Simulation summary

PBE gives hexagonal Dy3Fe6Co5B4 (space group #191) a unit cell volume of 218.7 Å³ and a number of atoms in the cell of 18.

r2SCAN predicts that tetragonal Mn4Pt15Sn (space group #123) has a unit cell volume (20 atoms) of 304.4 Å³ and a volume per atom of 15.22 Å³.

PBEsol predicts that rhombohedral MgPoF6 (space group #148) has a unit cell volume (hexagonal axes) of 382.8 Å³, a number of formula units Z of 3 and a volume per atom of 15.95 Å³.

HSE06 gives Er2CuAu (space group Fm-3m) a unit cell volume (16 atoms) of 347.5 Å³ and a volume per atom of 21.72 Å³.

MACE-MPA-0 (machine-learned potential) gives orthorhombic TiNbO4 (space group #51) a unit cell volume of 222.2 Å³ and a number of formula units Z of 2.

rev-vdW-DF2 gives rhombohedral Th2BI2 (space group #166) a unit cell volume (hexagonal axes, Z = 3) of 460.8 Å³ and a volume per atom of 30.72 Å³.

revPBE gives tetragonal tungsten trioxide (space group #113) a unit cell volume of 232.9 Å³, a number of formula units Z of 4 and a volume per atom of 14.55 Å³.

PBEsol gives orthorhombic Ti4Pd3Pt (space group #42) a unit cell volume (32 atoms) of 482.3 Å³ and a volume per atom of 15.07 Å³.

r²SCAN+D3(BJ) gives tetragonal CaGa4 (space group #139) a unit cell volume of 196.6 Å³, a number of formula units Z of 2 and a volume per atom of 19.66 Å³.

HSE06 predicts that SrZn(CO3)2 (space group R-3) has a unit cell volume (hexagonal axes, 30 atoms) of 350.7 Å³.

MACE-MPA-0 (machine-learned potential) gives tetragonal NbZrSi2O8 (space group #115) a unit cell volume (Z = 1) of 121.7 Å³.

GFN1-xTB (tight binding) predicts that Pd8Ge (space group I4/mmm) (remark: doubtful: it relaxed to a cell whose proportions differ from the given one's by over 8%) has a unit cell volume of 276.8 Å³ and a number of atoms in the cell of 18.

r²SCAN+rVV10 gives Bi2S3 (space group R-3m) a unit cell volume (hexagonal axes) of 392.4 Å³ and a number of formula units Z of 3.

N12 gives monoclinic Rb2SiGeH6 (space group #6) a unit cell volume of 186.5 Å³ and a number of formula units Z of 1.

r2SCAN predicts that triclinic CaMg2Cu2 (space group #2) has a unit cell volume (Z = 1) of 106.4 Å³.

rVV10 gives rhombohedral CS14 (space group #166) a unit cell volume (hexagonal axes, Z = 3) of 1143 Å³.

r2SCAN predicts that CrPd5 (space group P-62m) has a unit cell volume (6 atoms) of 89.16 Å³.

SOGGA predicts that Ba2Au4ZnGaIn2 (space group C222) has a unit cell volume of 470.9 Å³, a number of formula units Z of 2 and a volume per atom of 23.55 Å³.

PBEsol gives beta-beryllium oxide a unit cell volume of 57.19 Å³, a number of atoms in the cell of 8 and a volume per atom of 7.149 Å³.

SevenNet-l3i5 (machine-learned potential) predicts that cubic nickel disilicide (space group #225) has a unit cell volume of 160.6 Å³ and a number of formula units Z of 4.

PBE gives rhombohedral ScInO3 (space group #148) a unit cell volume (hexagonal axes, 30 atoms) of 381.2 Å³.

r²SCAN+rVV10 predicts that monoclinic K2AcPuTe4 (space group #10) has a unit cell volume (8 atoms) of 310.0 Å³.

PBEsol predicts that galena (lead sulfide) has a unit cell volume (8 atoms) of 205.4 Å³.

PBEsol predicts that rhombohedral Ta7Pd6 (space group #166) has a unit cell volume (hexagonal axes, 39 atoms) of 631.5 Å³ and a volume per atom of 16.19 Å³.